r²SCAN + spin-orbit coupling run on Na₃LaMn₃O₃(AsO₄)₃ [P6₃/m, #176] finished: mL(Mn) with spins along the a direction = -0.012 μ_B
DFT-r2SCAN run on TiRu₇O₁₆ [Immm, #71] finished: calculated VBM–CBM gap = 0.0 eV
DFT-r2SCAN run on MgV4Rh5 [P4/mmm] finished: bulk modulus B0 = 197 GPa
r²SCAN+U run on Sr₈Fe₂Ru₂O₁₃ [C2/m, #12], for T = 600 K finished: a-axis lattice thermal conductivity of a single 100 nm grain = 1.7 W m⁻¹ K⁻¹, intragrain lattice thermal conductivity along b for a grain size of 100 nm = 1.9 W m⁻¹ K⁻¹, κL along c in a single 100 nm grain = 1.9 W m⁻¹ K⁻¹
DFT-r2SCAN run on Ta3Co8Al [P3m1] finished: worst-axis resistivity scaling figure of merit ρ0 × λ = 16.6 ×10⁻¹⁶ Ω m², transport spin polarization = -11 %
DFT-PBEsol run on Mg₂HgZnTe₄ [Pmm2, #25], +1.6% equibiaxial strain in (100) finished: lowest optical phonon frequency at Γ (imaginary shown as negative) = 26.85 1/cm
DFT-r2SCAN run on TaNb₂B₂ (210) [P4/mbm, #127] finished: surface formation energy = 3.5 J m⁻²
HSE06+D3 run on tetragonal silver thiogallate finished: calculated min. direct gap = 2.36 eV; vs measured: band gap 2.56 eV
r²SCAN + spin-orbit coupling run on tetragonal LaOF [P4/nmm], electrons finished: thermoelectric power (TEP) at room temperature with doping of 1e+18 per cubic centimetre = -769 μV/K, thermoelectric power (TEP) at room temperature with doping of 1e+19 per cubic centimetre = -571 μV/K, thermoelectric power (TEP) at room temperature with doping of 1e+20 per cubic centimetre = -374 μV/K, thermoelectric power (TEP) at room temperature with doping of 1e+21 per cubic centimetre = -184 μV/K
r²SCAN+U run on FrCrMo2O8 [P-3m1] finished: ⟨μ_spin(Cr)⟩ including induced moments = 3 μ_B
DFT-r2SCAN run on RbW30Mo12Bi4 [P4/mmm] finished: formation energy = 0.0 eV atom⁻¹
DFT-r2SCAN run on NiMn₂S₄ [Fd3̄m, #227] finished: volume = 17 Å³ per atom